First-principles data

Task: estimate the r²SCAN result for NiPdGe2 (Pmn21).
Answer: volume of the unit cell 118.4 Å³, number of formula units Z 2 and volume per atom 14.80 Å³

Q: What does GGA-PBE give for Cs2Rb2Cl3Br (P4mm)?
A: The volume of the unit cell is 287.4 Å³ and the number of formula units Z is 1.

Q: What does rVV10 give for HfTiSnS6 (R3)?
A: The volume of the unit cell (hexagonal axes) is 600.4 Å³ and the number of formula units Z is 3.

Task: estimate the r²SCAN+U result for CsMo3O9 (C2/m).
Answer: volume of the unit cell (52 atoms) 810.2 Å³

Task: estimate the r²SCAN+D4 result for Si8Sb3As8 (P-3).
Answer: volume of the unit cell 985.7 Å³, number of atoms in the cell 38 and volume per atom 25.94 Å³

Task: estimate the r²SCAN result for painite (CaAl9ZrO15(BO3)).
Answer: volume of the unit cell 558.0 Å³ and number of formula units Z 2

Q: What does PBE+D3(BJ) give for ZrSnSe2Te2 (P2/m)?
A: The volume of the unit cell (Z = 1) is 170.6 Å³.

Q: What does GGA-PBE give for defect chalcopyrite CdIn2Te4 (I-4)?
A: The volume of the unit cell is 521.6 Å³ and the number of formula units Z is 2.

Q: What does r²SCAN give for SrCaO4 (C2/m)?
A: The volume of the unit cell is 166.0 Å³ and the number of atoms in the cell is 12.

Task: estimate the r²SCAN result for SrCuH3 (Cmc21).
Answer: volume of the unit cell 246.8 Å³, number of atoms in the cell 20 and volume per atom 12.34 Å³

Q: What does GGA-PBEsol give for NbIr3 (Pm-3m)?
A: The volume of the unit cell is 58.51 Å³ and the number of atoms in the cell is 4.

Q: What does MACE-MPA-0 (machine-learned potential) give for GaAlAs2 (P3m1)?
A: The volume of the unit cell is 283.3 Å³ and the number of formula units Z is 3.

Q: What does r²SCAN give for Pd13Te5 (I4/m)?
A: The volume of the unit cell is 641.2 Å³ and the number of atoms in the cell is 36.

Task: estimate the r²SCAN result for SrRuO3 (monostrontium ruthenate) (Imma).
Answer: volume of the unit cell 243.9 Å³ and number of formula units Z 4

Q: What does r²SCAN+rVV10 give for Na2AgLaO3 (P4/mmm)?
A: The volume of the unit cell (Z = 1) is 108.3 Å³.

Q: What does HSEsol give for Cs2AgSb (Cmcm)?
A: The volume of the unit cell is 651.5 Å³ and the number of formula units Z is 4.

Task: estimate the r²SCAN result for AcGa4 (I4/mmm).
Answer: volume of the unit cell (10 atoms) 215.3 Å³

Q: What does GGA-PBE give for DyRhSn (P-62m)?
A: The volume of the unit cell (Z = 3) is 190.7 Å³.

Q: What does LDA give for SnGe2C2 (Imm2)?
A: The volume of the unit cell is 304.9 Å³ and the number of formula units Z is 4.

Task: estimate the r²SCAN+D3(BJ) result for Cs2MgCl4 (I4/mmm).
Answer: volume of the unit cell (14 atoms) 430.6 Å³

Q: What does r²SCAN+D3(BJ) give for Ti4Zn3 (P6/mmm)?
A: The volume of the unit cell (7 atoms) is 105.1 Å³.

Task: estimate the GGA-PBEsol result for Si8Ge7C (F-43m).
Answer: volume of the unit cell 1254 Å³, number of formula units Z 4 and volume per atom 19.59 Å³

Task: estimate the PBEsol+D3(BJ) result for SrSnSO6 (P312).
Answer: volume of the unit cell (9 atoms) 113.2 Å³

Q: What does r²SCAN+D3(BJ) give for C12H4N2Se2 (P-1)?
A: The volume of the unit cell (40 atoms) is 510.6 Å³.